{"compound": "Sc3Ag2Al", "space_group": "P4/mmm", "method": "r2SCAN meta-GGA", "Im ε_inter at ħω = 0.5 eV": 54, "Im ε_inter at ħω = 0.75 eV": 37, "Im ε_inter at ħω = 1 eV": 21, "Im ε_inter at ħω = 1.25 eV": 22, "Im ε_inter at ħω = 1.5 eV": 21, "Im ε_inter at ħω = 2 eV": 15}
{"compound": "MoRuP", "space_group": "Pnma", "method": "r2SCAN meta-GGA", "mean onsite force constant of the molybdenum atoms [N/m]": 185, "mean onsite force constant of the ruthenium atoms [N/m]": 287, "mean onsite force constant of the phosphorus atoms [N/m]": 221}